Simulation summary

Calculations on NiFe₂Ru (P4/mmm) with PBEsol (remark: another spin order may be lower) yield a magnetic moment of 7.07 μB per formula unit.
With r2SCAN, we obtain for Ni₆RhMn (Fmmm) (remark: another spin order may be lower) a magnetic moment of 8.77 μB per formula unit.
With r²SCAN+rVV10, we obtain for Ba4NS (C2/m) a magnetic moment of 0.55 μB per formula unit.
Calculations on Zr₂Gd₂O₇ (Fd3̄m) with r2SCAN yield a magnetic moment of 0.00 μB per formula unit.
With r2SCAN, we obtain for GaCoRhMn (F4̄3m) (remark: other calculations of this phase find no net moment) a magnetic moment of 4.58 μB per formula unit.
With r2SCAN, we obtain for GaIr₃ (P6₃/mmc) a magnetic moment of 0.00 μB per formula unit.
With r²SCAN+rVV10, we obtain for KMnAs (P4/nmm) a magnetic moment of 0.00 μB per formula unit.
Calculations on NiSi₄ (R3̄m) with r2SCAN yield a magnetic moment of 0.00 μB per formula unit.
Calculations on SnCu₃PdLu (R3m) with r2SCAN yield a magnetic moment of 0.00 μB per formula unit.
Calculations on ZnNb₃C (Cmcm) with r2SCAN yield a magnetic moment of 0.00 μB per formula unit.
With r2SCAN, we obtain for FePbGeTaO6 (F-43m) (remark: another spin order may be lower) a magnetic moment of 5.00 μB per formula unit.
With r2SCAN, we obtain for Fe₃MnZr₂ (R3̄m) a magnetic moment of 7.10 μB per formula unit.
Calculations on InCo₂Ta (Fm3̄m) with LDA yield a magnetic moment of 1.37 μB per formula unit.
With HSE06, we obtain for Ni₂Cu₂Co (I4mm) (remark: another spin order may be lower) a magnetic moment of 3.13 μB per formula unit.
Calculations on ZnNi₄ (I4/m) with LDA yield a magnetic moment of 1.08 μB per formula unit.
Calculations on CoGd₆Te₂ (P6̄2m) with r2SCAN yield a magnetic moment of 46.64 μB per formula unit.